{"formula": "orthorhombic TbYAg2Se4", "sg": "Cmm2", "xc": "r2SCAN", "unit cell volume (Z = 2) [Å³]": 394.4}
{"formula": "Co4SiGe3", "sg": "Im-3m", "xc": "PBEsol", "cell volume [Å³]": 185.4, "number of formula units Z": 2, "volume per atom [Å³]": 11.59}
{"formula": "triclinic C15H16N4O", "sg": "P-1", "xc": "r2SCAN+rVV10", "unit cell volume (72 atoms) [Å³]": 642.2}
{"formula": "orthorhombic NbWGe2Si2", "sg": "Cmmm", "xc": "PET-OMat-S (machine-learned potential)", "unit cell volume [Å³]": 181.0, "number of formula units Z": 2}
{"formula": "rhombohedral Ti6WO12", "sg": "R-3", "xc": "r2SCAN", "volume of the conventional unit cell (hexagonal axes, Z = 3) [Å³]": 587.6}
{"formula": "rhombohedral AlIn3PSb3", "sg": "R3m", "xc": "PBEsol", "unit cell volume (hexagonal axes) [Å³]": 734.9, "number of atoms in the cell": 24}
{"formula": "cubic NbVBr6", "sg": "Fm-3m", "xc": "LDA+U", "volume of the unit cell [Å³]": 1057, "number of atoms in the cell": 32}
{"formula": "monoclinic Al2NiAg", "sg": "P2/m", "xc": "PBE", "cell volume V (Z = 1) [Å³]": 58.58}
{"formula": "tetragonal GaAlP2", "sg": "P-4m2", "xc": "PBEsol", "unit-cell volume (4 atoms) [Å³]": 81.16}
{"formula": "rhombohedral SbAs", "sg": "R3m", "xc": "r2SCAN+D3(BJ)", "volume of the conventional unit cell (hexagonal axes) [Å³]": 153.3, "number of formula units Z": 3, "volume per atom [Å³]": 25.54}
{"formula": "orthorhombic SbS", "sg": "Pbcn", "xc": "r2SCAN+D4", "cell volume (Z = 32) [Å³]": 1670}
{"formula": "monoclinic Y4ScAlO9", "sg": "P21/c", "xc": "MACE-MPA-0+D3(BJ) (machine-learned potential)", "cell volume (60 atoms) [Å³]": 855.1}
{"formula": "WTiO4", "sg": "Cmmm", "xc": "PET-MAD-S 1.6 (machine-learned potential)", "unit cell volume [Å³]": 129.4, "number of formula units Z": 2, "volume per atom [Å³]": 10.78}
{"formula": "trigonal Ba2CaS3", "sg": "P-3m1", "xc": "LDA", "unit cell volume [Å³]": 166.5, "number of atoms in the cell": 6}
{"formula": "trigonal In3Al3P2Sb4", "sg": "P3m1", "xc": "LDA", "unit-cell volume [Å³]": 336.0, "number of atoms in the cell": 12}
{"formula": "CuNbMoS4", "sg": "Pm", "xc": "r2SCAN", "conventional cell volume [Å³]": 122.9, "number of formula units Z": 1, "volume per atom [Å³]": 17.55}
{"formula": "cubic In4As3N", "sg": "P-43m", "xc": "PBEsol", "unit-cell volume (8 atoms) [Å³]": 196.0}
{"formula": "orthorhombic Ni4O5", "sg": "Cmcm", "xc": "MACE-MPA-0 (machine-learned potential)", "unit cell volume [Å³]": 334.7, "number of atoms in the cell": 36}
{"formula": "tetragonal MnFe4Co15", "sg": "P4/mmm", "xc": "MEAM (force field)", "unit cell volume [Å³]": 226.0, "number of formula units Z": 1}
{"formula": "trigonal FeO", "sg": "P3121", "xc": "r2SCAN+U", "unit-cell volume (6 atoms) [Å³]": 62.16, "volume per atom [Å³]": 10.36}
{"formula": "hexagonal Ti4AlN3", "sg": "P63/mmc", "xc": "PBEsol", "cell volume (Z = 2) [Å³]": 177.0, "volume per atom [Å³]": 11.06}
{"formula": "Sc2TiIr5B2", "sg": "P4/mbm", "xc": "r2SCAN", "unit cell volume [Å³]": 272.2, "number of formula units Z": 2}
{"formula": "monoclinic CuCrO2", "sg": "C2/m", "xc": "PET-OMat-S (machine-learned potential)", "remark": "doubtful", "unit cell volume [Å³]": 91.85, "number of formula units Z": 2, "volume per atom [Å³]": 11.48}
{"formula": "MoCrP", "sg": "P-62m", "xc": "r2SCAN", "cell volume V [Å³]": 116.8, "number of atoms in the cell": 9}
{"formula": "orthorhombic GeSi3", "sg": "Cmme", "xc": "GFN1-xTB (tight binding)", "volume of the conventional unit cell [Å³]": 377.8, "number of atoms in the cell": 16}
{"formula": "monoclinic Mn3(NH3)Se3", "sg": "P21/m", "xc": "r2SCAN+rVV10", "conventional cell volume (Z = 2) [Å³]": 357.0}
{"formula": "rhombohedral Ba7Ta2Nb4O21", "sg": "R-3m", "xc": "r2SCAN", "unit cell volume (hexagonal axes) [Å³]": 1449, "number of formula units Z": 3}
{"formula": "rhombohedral CdO", "sg": "R3m", "xc": "LDA", "volume of the unit cell (hexagonal axes, Z = 9) [Å³]": 285.2, "volume per atom [Å³]": 15.84}
{"formula": "trigonal In3PAsSb", "sg": "P3m1", "xc": "MACE-MPA-0 (machine-learned potential)", "volume of the unit cell [Å³]": 184.2, "number of formula units Z": 1}
{"formula": "KNi2Si2", "sg": "I4/mmm", "xc": "r2SCAN", "unit cell volume (10 atoms) [Å³]": 189.0}
{"formula": "tetragonal KCuF3", "sg": "I4/mcm", "xc": "LDA", "volume of the conventional unit cell (Z = 4) [Å³]": 240.8}
{"formula": "tetragonal Hg2SeS", "sg": "P-4m2", "xc": "PBE", "volume of the conventional unit cell [Å³]": 115.3, "number of formula units Z": 1}